## Co2VSe4 in C2/m
r²SCAN results
elastic constant (C11): 131 GPa
elastic constant (C12): 59.6 GPa
elastic constant (C13): 47.0 GPa
elastic constant (C22): 167 GPa
elastic constant (C23): 65.4 GPa
elastic constant (C33): 174 GPa

## PdCr2Te6 in P-31m
r2SCAN+rVV10 results
elastic constant (C11): 72.5 GPa
elastic constant (C12): 37.1 GPa
elastic constant (C13): 30.2 GPa
elastic constant (C33): 37.1 GPa
elastic constant (C44): 12.0 GPa
elastic constant (C15): 6.9 GPa